Task: estimate the r2SCAN+D3(BJ) result for CdO<sub>4</sub>Sn<sub>2</sub>Zn (Pmm2).
Answer: cell volume V 134.0 Å³ and number of atoms in the cell 8

Q: What does MS-B86bl give for Cd<sub>3</sub>Pd<sub>2</sub> (P-3m1)?
A: The cell volume V is 98.72 Å³ and the number of atoms in the cell is 5.

Task: estimate the SevenNet-0 (machine-learned potential) result for LiNbO3-type ZnSnO3 (R3c).
Answer: cell volume V (hexagonal axes) 352.5 Å³ and number of atoms in the cell 30

Task: estimate the r²SCAN result for BaRh2Ge2 (I4/mmm).
Answer: cell volume V (Z = 2) 214.0 Å³

Q: What does PBE+D3(BJ) give for Hf<sub>3</sub>S<sub>4</sub>Se<sub>2</sub> (P-1)?
A: The cell volume V (Z = 1) is 202.9 Å³ and the volume per atom is 22.54 Å³.

Q: What does DFT-LDA give for C<sub>4</sub>NbSi<sub>2</sub>Ta (P3m1)?
A: The cell volume V is 96.57 Å³ and the number of atoms in the cell is 8.

Q: What does r2SCAN+rVV10 give for Hf<sub>2</sub>N<sub>5</sub>Sc<sub>3</sub> (I4/mmm)?
A: The cell volume V is 226.6 Å³, the number of atoms in the cell is 20 and the volume per atom is 11.33 Å³.

Q: What does HSE give for Ag<sub>2</sub>KO<sub>4</sub>V (I-42m)?
A: The cell volume V is 253.5 Å³ and the number of formula units Z is 2.

Q: What does PET-OMat-S+D3(BJ) (machine-learned potential) give for beta-InSe?
A: The cell volume V is 236.2 Å³, the number of atoms in the cell is 8 and the volume per atom is 29.53 Å³.

Q: What does r²SCAN give for InSc<sub>3</sub>Zn (Cmcm)?
A: The cell volume V is 429.4 Å³ and the number of atoms in the cell is 20.

Q: What does r²SCAN give for Gd<sub>2</sub>N<sub>2</sub>O<sub>5</sub>Ta<sub>2</sub> (I4<sub>1</sub>22)?
A: The cell volume V is 568.5 Å³ and the number of atoms in the cell is 44.

Task: estimate the r²SCAN result for CoNb8Mo3O32 (P1).
Answer: cell volume V 612.0 Å³ and number of atoms in the cell 44

Task: estimate the r²SCAN result for LiSbZn (F-43m).
Answer: cell volume V 255.5 Å³ and number of formula units Z 4

Q: What does optB88-vdW give for Al<sub>4</sub>CuRu (Cmmm)?
A: The cell volume V is 172.7 Å³, the number of atoms in the cell is 12 and the volume per atom is 14.39 Å³.

Q: What does r²SCAN give for CaAu9Bi2 (P63/mmc)?
A: The cell volume V is 507.1 Å³, the number of formula units Z is 2 and the volume per atom is 21.13 Å³.

Task: estimate the r²SCAN result for BaPtSn (P6<sub>3</sub>/mmc).
Answer: cell volume V 181.6 Å³ and number of formula units Z 2